Calculated properties

Within PBEsol+DMFT, NiAs-type titanium monosulfide (TiS) is found to have an electronic specific-heat coefficient γ of 4.746 mJ/(mol K²). monoclinic Ca3UHf2N6 [#12] was studied in r²SCAN, where its E_above_hull equals 11 meV/atom, its E_coh equals 6.16 eV per atom, its DOS at the Fermi level equals 0.25 per eV per atom, its unrenormalised electronic heat capacity coefficient equals 7.1 mJ/(mol K²), its crystal density equals 8.16 g/cc and its ΔE_f with SOC equals -1.738 eV per atom. Within PBEsol+DMFT, tetragonal ZrCrIr6 [#123] is found to have an electronic specific-heat coefficient γ of 20.472 mJ/(mol K²). Within PBEsol+DMFT, tetragonal Rh5Cd [#123] is found to have an electronic specific-heat coefficient γ of 24.192 mJ/(mol K²). L12 Ni3Ge was studied in r²SCAN, quasi-harmonic to first order, at constant pressure, with the electrons' part, if any, where its C_P (r²SCAN, T = 300 K) equals 96.0 J/(mol K). Within r²SCAN, ScTiNi2Sn2 [R3m] is found to have an E_above_hull of 6 meV/atom, an E_coh of 4.70 eV per atom, a DOS at the Fermi level of 0.55 per eV per atom, an unrenormalised electronic heat capacity coefficient of 7.80 mJ/(mol K²), a crystal density of 6.82 g/cc and a ΔE_f with SOC of -0.608 eV per atom. Within r²SCAN, orthorhombic Ba3RhAg2 [#62] is found to have an E_above_hull of 17 meV/atom, an E_coh of 3.12 eV per atom, a DOS at the Fermi level of 0.62 per eV per atom, an unrenormalised electronic heat capacity coefficient of 8.76 mJ/(mol K²) and a crystal density of 5.92 g/cc. cubic FeCoAlGe [#216] was studied in r²SCAN, where its E_above_hull equals 160 meV/atom, its E_coh equals 4.35 eV per atom, its DOS at the Fermi level equals 0.19 per eV per atom, its unrenormalised electronic heat capacity coefficient equals 1.84 mJ/(mol K²) and its crystal density equals 7.72 g/cc. Experiment gives RbCl (Fm-3m) a linear thermal expansion coefficient of 36 10⁻⁶/K (293 K) and a heat capacity of 52.41 J/(mol K) (298 K). Experiment gives RbCl (NaCl structure, Fm-3m) a Grüneisen parameter of 1.48 (high-temperature limit). Experiment gives RbCl (NaCl type, Fm-3m) a linear thermal expansion coefficient of 36 10⁻⁶/K. Within PBEsol, rhombohedral RbCl (rubidium chloride) [#160] is found to have a wavenumber of the lowest-lying optical phonon at the Brillouin zone centre (negative if imaginary) of 60.24 cm^-1, an orientation-averaged linear thermal expansion coefficient α_L(300 K) of 38.29 10⁻⁶/K, a CTE perpendicular to c at 300 K of 38.52 10⁻⁶/K, a linear thermal expansivity along c at 300 K of 37.82 10⁻⁶/K, a Grüneisen constant γ at 300 K of 1.601 and a C_p(300 K) of 51.70 J/(mol K). Experimentally, Mg2Al3 (β, Fd-3m) has a density of 2.2 g/cm³. Experimentally, Mg2Al3 (β', R3m) has a Sommerfeld coefficient of 6.6 mJ/(mol K²) (heat capacity). Mg2Al3 [R-3m] was studied in r²SCAN, where its E_above_hull equals 68 meV/atom, its E_coh equals 2.78 eV per atom, its DOS at the Fermi level equals 0.35 per eV per atom, its unrenormalised electronic heat capacity coefficient equals 4.10 mJ/(mol K²) and its crystal density equals 2.34 g/cc. Within r²SCAN, Cs2AgCu2F7 [I4/mmm] is found to have an E_above_hull of 61 meV/atom, an E_coh of 3.61 eV per atom, a DOS at the Fermi level of 0.14 per eV per atom, an unrenormalised electronic heat capacity coefficient of 4.0 mJ/(mol K²) and a crystal density of 5.49 g/cc. orthorhombic Y3Ni2Zn9 [#71] was studied in r²SCAN, where its E_above_hull equals 35 meV/atom, its E_coh equals 2.87 eV per atom, its DOS at the Fermi level equals 0.59 per eV per atom, its unrenormalised electronic heat capacity coefficient equals 19.5 mJ/(mol K²) and its crystal density equals 6.89 g/cc.